Computed values

According to DFT-r2SCAN, Y3ZrO (yttrium zirconium oxide) in Pm-3m, no. 221 has a L* (CIELAB colour) of 76, a CIELAB a* of 4, a b* value of 2 and a chroma C* of 5. At the HSE06+SOC level, holes in Ba3GeO5 in I4/mcm, no. 140 shows an absolute Seebeck coefficient S(T = 900 K) at doping level N = 1e+18 cm⁻³ of 821 μV/K, an absolute Seebeck coefficient S(T = 900 K) at doping level N = 1e+19 cm⁻³ of 623 μV/K, an absolute Seebeck coefficient S(T = 900 K) at doping level N = 1e+20 cm⁻³ of 424 μV/K and an absolute Seebeck coefficient S(T = 900 K) at doping level N = 1e+21 cm⁻³ of 224 μV/K. According to DFT-r2SCAN, a random alloy of AgCuZnSiS4 in Pc, no. 7 has a formation energy of -0.64 eV per atom. According to revTPSS, ZnAl4 in I4/m has a mass per unit volume of 3.65 g/cm^3 and an electronic density of states at the Fermi level N(EF) of 0.37 per eV per atom. At the DFT-r2SCAN level, Mg6TiO8 (magnesium titanium oxide) in Fm-3m, no. 225 (300 K) shows a lattice thermal conductivity of 13 W m-1 K-1, an isotope-pure lattice thermal conductivity (LTC) of 13 W m-1 K-1, a lattice thermal conductivity of a polycrystal with 100 nm grains of 8.1 W m-1 K-1, a thermal diffusivity α (lattice only) of 4.1 mm²/s, a CV/V of 3.06 MJ/(m³ K) and an anharmonic linewidth/frequency (heat-capacity-weighted, %) of 1.4. According to DFT-r2SCAN, Hf3Zr2Sb2 (hafnium zirconium antimonide) in C2/m, no. 12 has a DOS at the Fermi level of 0.74 per eV per atom. At the DFT-r2SCAN level, the Zr-Pt-Ga compound Zr2Pt2Ga in C2/c, no. 15 shows a Ga quadrupolar coupling constant CQ (absolute value) of 8.26 MHz and a maximum gallium nuclear quadrupole resonance (NQR) frequency of 4.28 MHz. According to r2SCAN+SOC, electrons in ZnSnAsP in Cc, no. 9 (remark: The undoped crystal's own electrons and holes change the coefficient by 10 μV/K or more up to 10¹⁸ per cm³ at 900 K, and the second set's often at heavier doping and lower temperature too. Those values hang on the gap, and on giving electrons and holes the same relaxation time. r2SCAN usually makes a gap too narrow. HSE06 gives these bands a gap of 1.14 eV) has a largest ratio of power factor to scattering time at 300 K of 11 ×10¹⁰ W/(m K² s), a largest ratio of power factor to scattering time at 600 K of 37 ×10¹⁰ W/(m K² s) and a largest ratio of power factor to scattering time at 900 K of 73 ×10¹⁰ W/(m K² s). According to r2SCAN+rVV10, C2H2O4Pb in P212121, no. 19 has a high-frequency edge of the phonon DOS of 3033 cm⁻¹, an average phonon frequency ⟨ω⟩ of 768 cm⁻¹, a θD (from mean phonon frequency) of 1474 K, a widest phononic band gap of 1300 cm⁻¹, a zero-point energy of 142.9 meV per atom and a heat capacity per unit mass at constant volume and 298 K of 0.433 kJ/(kg K). Measurements on ZnSiP2 (I-42d) find a formation enthalpy of -123.9 kJ/mol. At the DFT-HSE06 level, chalcopyrite ZnSiP2 shows a formation energy of -0.39 eV per atom. At the r2SCAN+U level, BaSm2NiO5 (barium samarium nickel oxide) in Immm, no. 71 shows an average frequency weighted by the Ba partial VDOS of 87 cm⁻¹, an average frequency weighted by the Sm partial VDOS of 152 cm⁻¹, an average frequency weighted by the Ni partial VDOS of 222 cm⁻¹ and an average frequency weighted by the O partial VDOS of 365 cm⁻¹. According to DFT-r2SCAN, K2PaSi3O9 in P63/m, no. 176 has an average Bader volume of K of 21.4 Å^3, an average Bader volume of Pa of 17.9 Å^3, an average Bader volume of Si of 2.8 Å^3 and an average Bader volume of O of 17.9 Å^3.